{"compound": "Ca₃Al₂Si₃O₁₂ garnet", "method": "HSE", "net spin moment [μB/atom]": 0.0}
{"compound": "KHgPdF₆", "space_group": "C2", "method": "r²SCAN", "Bader volume averaged over K sites [Å3]": 20.8, "Bader volume averaged over Hg sites [Å3]": 19.8, "Bader volume averaged over Pd sites [Å3]": 12.5, "Bader volume averaged over F sites [Å3]": 16.5}
{"compound": "ordered In₀.₂₅Ga₀.₇₅Sb", "space_group": "P4̄3m", "system": "for T = 600 K", "method": "r²SCAN+rVV10", "median phonon mean free path for heat conduction [nm]": 100, "median group velocity of heat-carrying phonons [km s⁻¹]": 2.1, "median relaxation time of heat-carrying phonons [ps]": 41}
{"compound": "rhombohedral WS₂", "system": "antisite W on the S sublattice, crystallographic site 3a located at 0, 0, 0.42", "method": "r²SCAN+rVV10 with HSE06 band edges", "remark": "further charges may be stable", "no-phonon line energy for electron trapping by the defect in charge state +1 [eV]": 1.03, "Franck–Condon shift for electron capture at charge +1 [eV]": 0.13, "avg. phonon energy (e⁻ capture at q = +1) [meV]": 19, "lower limit on the Huang–Rhys factor for electron capture by a center of charge +1": 6.5, "classical activation energy for non-radiative electron capture by a centre of charge +1 [eV]": 1.62, "free-to-bound emission peak (radiative electron capture, initial q = +1) [eV]": 0.90}
{"compound": "SrCa₂Mg₂", "space_group": "P4/mbm", "method": "r²SCAN", "cell volume per atom [A^3/atom]": 35}
{"compound": "PrOBr", "space_group": "P4/nmm", "system": "conduction electrons", "method": "HSE", "thermoelectric power at 900 K and a carrier density of 1e+18 cm⁻³ [μV/K]": -782, "thermoelectric power at 900 K and a carrier density of 1e+19 cm⁻³ [μV/K]": -584, "thermoelectric power at 900 K and a carrier density of 1e+20 cm⁻³ [μV/K]": -389, "thermoelectric power at 900 K and a carrier density of 1e+21 cm⁻³ [μV/K]": -209}
{"compound": "InGaSe₃", "space_group": "Cm", "method": "evGW0 from r²SCAN", "E_g^dir (evGW₀) [eV]": 1.82}
{"compound": "LuScO₃", "space_group": "P6₃cm", "method": "r²SCAN", "elastic stiffness constant C11 [GPa]": 261, "elastic stiffness constant C12 [GPa]": 134, "elastic stiffness constant C13 [GPa]": 109, "elastic stiffness constant C33 [GPa]": 285, "elastic stiffness constant C44 [GPa]": 87.3}
{"compound": "Hf₂Co₂Si", "space_group": "Cmmm", "method": "r²SCAN", "cell volume per atom [A^3/atom]": 16}
{"compound": "Ta₂Pt₃Se₈", "space_group": "Pbam", "system": "substitutional As impurity at the Se site, 4g site at (0.03, 0.84, 0), under growth conditions most favorable to the defect", "method": "r²SCAN with HSE06 band edges", "ΔH_f (E_F = E_VBM + E_g/2) [eV]": 1.25}
{"compound": "Sr6Bi3O", "space_group": "Cmc21", "method": "HSE", "bandgap calculated with spin–orbit coupling (SOC) [eV]": 0.00}
{"compound": "TaV₅Ir₂", "space_group": "P4̄m2", "method": "r²SCAN", "PDOS(E_F) of tantalum 5d orbitals per eV per atom of Ta": 0.28, "PDOS(E_F) of vanadium 3d orbitals per eV per atom of V": 0.54, "PDOS(E_F) of iridium 5d orbitals per eV per atom of Ir": 0.20}
{"compound": "CaPtCuGa₂", "space_group": "I4̄m2", "system": "(100) face, t_film = 4.1 Å", "method": "r²SCAN", "work function φ [eV]": 3.8}
{"compound": "Au₃Ag₂In", "space_group": "P6̄m2", "method": "HSE", "cell volume per atom [A^3/atom]": 19}
{"compound": "Pd₅Sn₂", "space_group": "Cccm", "system": "Sn-119 Mossbauer data", "method": "r²SCAN", "tin isomer shift referenced to SnO₂ or CaSnO₃ [mm/s]": 1.65, "Mössbauer quadrupole splitting of tin [mm/s]": 0.78, "electric field gradient V_zz at Sn [×10²¹ V/m²]": -9.16, "Sn quadrupolar asymmetry parameter η_Q": 0.38}
{"compound": "Ag₂GeO₃", "space_group": "Cmc2₁", "method": "r²SCAN", "E_form [eV atom⁻¹]": -0.9}
{"compound": "La₄Au₅Ge₂", "space_group": "P2/m", "method": "r²SCAN", "electric field gradient V_zz at Ge [×10²¹ V/m²]": -6.34, "Ge quadrupolar asymmetry parameter η_Q": 0.64, "Ge NQCC (absolute value) [MHz]": 30.0, "highest Ge NQR frequency [MHz]": 4.83}
{"compound": "OsB₄", "space_group": "P4₂/nmc", "method": "r²SCAN", "bulk modulus B_0 [GPa]": 341}
{"compound": "MgB4O5(OH)4·7H2O", "space_group": "P-1", "method": "r²SCAN+rVV10", "H 1s orbital occupancy per atom": 0.4, "centroid of the occupied H 1s PDOS (E_VBM = 0) [eV]": -6.41, "B 2p orbital occupancy per atom": 1.1, "centroid of the occupied B 2p PDOS (E_VBM = 0) [eV]": -4.85, "O 2p orbital occupancy per atom": 5.0, "centroid of the occupied O 2p PDOS (E_VBM = 0) [eV]": -3.18}
{"compound": "Eu₉MgB₂₀O₄₁S₂", "space_group": "P6₃/m", "method": "r²SCAN+rVV10", "net spin moment [μB/atom]": 0.8}
{"compound": "Au₃Zn₅", "space_group": "Cmmm", "method": "r²SCAN", "interband imaginary permittivity ε″ at 0.5 eV": 69, "interband imaginary permittivity ε″ at 0.75 eV": 37, "interband imaginary permittivity ε″ at 1 eV": 27, "interband imaginary permittivity ε″ at 1.25 eV": 26, "interband imaginary permittivity ε″ at 1.5 eV": 22, "interband imaginary permittivity ε″ at 2 eV": 15}
{"compound": "Zr₂NiPdCu₂In₂", "space_group": "P4̄m2", "method": "r²SCAN", "bulk modulus B_0 [GPa]": 141}
{"compound": "Ba₂CuOsO₆", "space_group": "I4/mmm", "method": "r²SCAN", "DOS(E_F) (with SOC) [per eV per atom]": 0.51}
{"compound": "V₃Sn (100) covered by Mg (0001)", "method": "r²SCAN+rVV10", "work of separation (WoS) [J/m²]": 1.80, "minimum atom–atom distance between film and substrate [Å]": 2.77, "Φ(Mg) − Φ(V₃Sn) [eV]": -0.62}
{"compound": "BaSrCu₃AmO₇", "space_group": "Pmm2", "method": "r²SCAN", "NN Cu–O separation [Å]": 1.84, "NN Am–O separation [Å]": 2.38, "NN Sr–O separation [Å]": 2.70, "NN Ba–O separation [Å]": 2.72}
{"compound": "amorphous Si88P12 oxide", "method": "r²SCAN+rVV10", "remark": "a learned potential made the glass", "Cahill–Pohl κ_min at 300 K [W/(m K)]": 1.0, "Cahill-Pohl minimum thermal conductivity at high temperature [W/(m K)]": 1.2, "longitudinal sound speed c_L [km s⁻¹]": 5.72, "transverse sound velocity v_t [km s⁻¹]": 3.52}
{"compound": "AgPbCl₃", "space_group": "Pm", "method": "TASK", "electron band mass [m0]": 0.97}
{"compound": "Cu16Cd7PdSi8Te8S24", "space_group": "Cm", "method": "HSE", "theoretical bandgap energy [eV]": 0.7}
{"compound": "fluoborite (Mg₃(BO₃)F₃)", "system": "positive charge carriers (holes)", "method": "r²SCAN + SOC", "remark": "The holes are so heavy that they may hop rather than move in bands, which the calculation assumes", "thermoelectric power at 300 K and a carrier density of 1e+18 cm⁻³ [μV/K]": 875, "thermoelectric power at 300 K and a carrier density of 1e+19 cm⁻³ [μV/K]": 677, "thermoelectric power at 300 K and a carrier density of 1e+20 cm⁻³ [μV/K]": 479, "thermoelectric power at 300 K and a carrier density of 1e+21 cm⁻³ [μV/K]": 278}
{"compound": "BaCaMgP₂", "space_group": "Cmc2₁", "method": "r²SCAN and r²SCAN+rVV10", "remark": "signs depend on the cell's orientation", "lattice contribution to the linear electro-optic coefficient r33 [pm/V]": 1.90, "lattice contribution to the linear electro-optic coefficient r42 [pm/V]": -1.19, "lattice contribution to the linear electro-optic coefficient r23 [pm/V]": -0.97, "lattice contribution to the linear electro-optic coefficient r13 [pm/V]": -1.18, "lattice contribution to the linear electro-optic coefficient r51 [pm/V]": -0.45}
{"compound": "Fe₂Pd₃Pt₃", "space_group": "Pmmm", "method": "r²SCAN + SOC", "magnetic anisotropy constant K [MJ/m³]": 1.12, "hardness parameter κ": 1.26, "theoretical maximum energy product [kJ/m³]": 176, "total spin magnetisation (μ₀M_spin) [T]": 0.94}
{"compound": "PbBiO(PO₄)", "space_group": "P1̄", "method": "r²SCAN", "Bi 6p orbital occupancy per atom": 1.4, "centroid of the occupied Bi 6p PDOS (E_VBM = 0) [eV]": -3.53, "P 3p orbital occupancy per atom": 1.0, "centroid of the occupied P 3p PDOS (E_VBM = 0) [eV]": -5.13, "O 2p orbital occupancy per atom": 5.0, "centroid of the occupied O 2p PDOS (E_VBM = 0) [eV]": -2.76}